Within r2SCAN+U, Cr2NbO6 (space group No. 193) is found to have a magnetic moment of 0.00 μB per formula unit.
Within PBE, NaRh3O4 (space group No. 223) is found to have a magnetic moment of 1.72 μB per formula unit.
Zr3Co4Ge2Si2 (space group No. 71) was studied in r2SCAN, where its magnetic moment equals 0.00 μB per formula unit.
Within r2SCAN, YZn10Al2 (space group Fmmm) is found to have a magnetic moment of 0.00 μB per formula unit.
trimanganese tellurate (space group No. 148) was studied in r2SCAN+U, where its magnetic moment equals 0.00 μB per formula unit.
Ca5VO6 (space group No. 12) was studied in r2SCAN, where its magnetic moment equals 0.00 μB per formula unit.
Within HSE06, barium disulfate (space group No. 5) is found to have a magnetic moment of 0.00 μB per formula unit.
LaTaC2 (space group No. 166) was studied in r2SCAN, where its magnetic moment equals 0.00 μB per formula unit.
KZnScTe3 (space group No. 65) was studied in r2SCAN, where its magnetic moment equals 0.00 μB per formula unit.
Within r2SCAN+rVV10, HgIn2S2 (space group No. 164) is found to have a magnetic moment of 0.00 μB per formula unit.
CuIn4GaO8 (space group No. 216) was studied in r2SCAN, where its magnetic moment equals 0.31 μB per formula unit.
VSeTe (space group No. 156) was studied in r2SCAN+rVV10, where its magnetic moment equals 1.21 μB per formula unit.
Within r2SCAN, Ti6IrCu (space group P4/mmm) (remark: the magnetic order is undecided) is found to have a magnetic moment of 6.3 μB per formula unit.
Within r2SCAN+rVV10, Hg5Cd5Te2S8 (space group No. 5) is found to have a magnetic moment of 0.00 μB per formula unit.
Mn3Al4Cr2O12 (space group No. 12) was studied in r2SCAN+U, where its magnetic moment equals 0.00 μB per formula unit.
BaSrCaONF (space group No. 62) was studied in HSE06, where its magnetic moment equals 0.00 μB per formula unit.
SbTeF (space group No. 38) was studied in r2SCAN+D4, where its magnetic moment equals 0.00 μB per formula unit.
Ca3Cu2Ge3O12 (space group No. 230) was studied in r2SCAN+rVV10, where its magnetic moment equals 0.00 μB per formula unit.
MnCoPt3Ni3 (space group No. 115) was studied in r2SCAN (remark: another spin order may be lower), where its magnetic moment equals 9.47 μB per formula unit.
Within r2SCAN, RhZnGe (space group No. 139) is found to have a magnetic moment of 0.00 μB per formula unit.
Within r2SCAN, PtInGa (space group No. 129) is found to have a magnetic moment of 0.00 μB per formula unit.
Within r2SCAN, K2HgGeTe4 (space group No. 121) is found to have a magnetic moment of 0.00 μB per formula unit.
MnZnOTe (space group No. 156) was studied in r2SCAN (remark: another spin order may be lower), where its magnetic moment equals 5.01 μB per formula unit.
K4MgCo3F12 (space group No. 5) was studied in PBE+U (remark: another spin order may be lower), where its magnetic moment equals 3.0 μB per formula unit.
Within r2SCAN, Cs4MnSn2O7 (space group No. 2) (remark: another spin order may be lower) is found to have a magnetic moment of 5.00 μB per formula unit.
lead monoxide (space group No. 148) was studied in SCAN, where its magnetic moment equals 0.00 μB per formula unit.
indium(III) antimonide (space group No. 166) was studied in r2SCAN+rVV10, where its magnetic moment equals 0.00 μB per formula unit.
Within r2SCAN+U, Mn2FeCl6 (space group No. 58) is found to have a magnetic moment of 0.00 μB per formula unit.
LaBi3O6 (space group No. 191) was studied in r2SCAN+rVV10, where its magnetic moment equals 0.00 μB per formula unit.
Within BLYP, Ta2CrMn2Fe (space group No. 12) (remark: another spin order may be lower) is found to have a magnetic moment of 3.17 μB per formula unit.
Na4CrF6 (space group No. 123) was studied in r2SCAN+U, where its magnetic moment equals 0.00 μB per formula unit.
EuLaPt2Zn2 (space group No. 164) was studied in HSE06 (remark: another spin order may be lower), where its magnetic moment equals 7.38 μB per formula unit.